NaO₈ScW₂ (No. 164) / MS0 / electron effective mass: 1.21 m_0
Sc₂Se₆Tl₂Zr (No. 12) / r²SCAN+rVV10 / electron effective mass: 0.88 m_0
BeCl₅Tl₃ (No. 140) / r²SCAN+rVV10 / electron effective mass: 0.70 m_0
calcium carbide-II (No. 15) / HSE06 with spin-orbit coupling where it matters, over all directions / electron effective mass: 0.47 m_0
AgMoO₆Sr₂ (No. 14) / DFT-r2SCAN / electron effective mass: 0.98 m_0
As₂CsO₈U (No. 164) / r²SCAN+U / electron effective mass: 3.10 m_0
Al₃BN₆Sc₂ (No. 146), +3% (0001) biaxial strain / DFT-HSE06 / electron effective mass: 0.90 m_0
LiH2N (C2/c), sheet, 2 layers / HSE06+D3 / electron effective mass: 0.67 m_0
GaNbO₄ (gallium niobate) (No. 30) / WC / electron effective mass: 1.28 m_0
Ba₂GaNbO₆ (No. 123), uniaxial ε_[100] = -2.4%, ε_⊥ = 0 / r²SCAN+D3(BJ)-ATM (remark: doubtful) / electron effective mass: 0.44 m_0
ZnInAsTe (R3m) / r²SCAN+rVV10 / electron effective mass: 0.06 m_0
La₂Si₂O₇ (lanthanum disilicate) (No. 12) / DFT-PBEsol / electron effective mass: 0.61 m_0